Simulation summary

When the (231) surface of Al8Mn5 in I4/m is calculated with PET-MAD, on structures that it relaxed and DFT didn't (remark: on (231), O next to Al, H to Al and Mn), the dissociative adsorption barrier of gas-phase H2O (MLIP, on MLIP-relaxed structures) is 0.48 eV, the dissociation barrier of adsorbed H2O (MLIP, on MLIP-relaxed structures) is 0.81 eV and the energy of the H2O dissociation transition state, optimised and evaluated with a machine-learned interatomic potential is 0.48 eV.